Q: What does HSE06 hybrid DFT give for Ag2Br6CaLi (space group P-1, triclinic)?
A: The max abs(m) in Ag atomic spheres is 0.16 Bohr magnetons and the max abs(m) in Br atomic spheres is 0.13 Bohr magnetons.

Task: estimate the HSE06 hybrid DFT result for a random alloy of AgGaS1.5Se0.5 (space group I-42d).
Answer: theoretical band gap in the presence of spin-orbit coupling 2.00 eV and theoretical band-gap bowing 0.11 eV

Q: What does vdW-DF-cx give for K2RuO2Cl4 (space group I4/mmm)?
A: The theoretical energy band gap is 1.44 eV.

Task: estimate the AM05 result for A15 IrV3 (space group Pm-3n, cubic).
Answer: DOS near EF (about ±0.4 eV) 0.814 states/eV per atom

Task: estimate the r2SCAN-L result for rock-salt YbSe (space group Fm-3m).
Answer: theoretical energy band gap 0.00 eV
Measurements on it find an optical gap of 1.5 eV (optical absorption).

Task: estimate the r2SCAN meta-GGA result for MgRh2Te (space group P4/mmm, tetragonal) (remark: metallic, and in good metals electrons carry most of the heat).
Answer: K/G 2.86, longitudinal wave speed cL 4.82 km s⁻¹, transverse wave speed cT 2.36 km s⁻¹, mean acoustic wave velocity 2.65 km s⁻¹, θD 312 K and theoretical minimum κL 0.83 W/(m K)

Task: estimate the r2SCAN meta-GGA result for LaCo5 (space group Imma).
Answer: density 8.19 g/cm3
Experiment gives LaCo5 (P6/mmm) a density of 8.03 g/cm³ (approximate).

Task: estimate the PBEsol+SOC result for Fe2MoPt3 (space group P4/mmm, tetragonal) (-2.4% biaxial strain parallel to (001)).
Answer: magnetization M 1.04 Bohr magnetons per atom

Task: estimate the r2SCAN meta-GGA result for the 119Sn Mössbauer spectrum of Ca2ZnSnO5 (space group Cmc21).
Answer: δ(Sn) relative to CaSnO3 or SnO2 0.28 mm/s, Sn quadrupole splitting 0.84 mm/s, EFG Vzz (Sn) -8.97 ×10²¹ V/m² and tin electric field gradient (EFG) asymmetry parameter 0.90

Q: What does r2SCAN with HSE06 band edges give for VSi2 on Si(111), with segregated F (remark: this method failed its lab check)?
A: The electron barrier height is 0.47 eV and the hole barrier height is 0.64 eV.

Task: estimate the r2SCAN meta-GGA result for Al3As3GaSb (space group P3m1, trigonal).
Answer: conduction-band effective mass 0.10 mₑ

Q: What does r2SCAN meta-GGA give for GeInSr4 (space group C2/c, monoclinic)?
A: The unscreened plasma frequency is 2.07 eV, the square root of the mean-square Fermi velocity is 4.19 ×10⁵ m/s, the ρ0λ product is 67.2 ×10⁻¹⁶ Ω m², the lowest plasma frequency ωp is 0.86 eV, the max. plasma freq. is 3.37 eV and the product of resistivity and electron mean free path along the most favourable axis is 32.3 ×10⁻¹⁶ Ω m².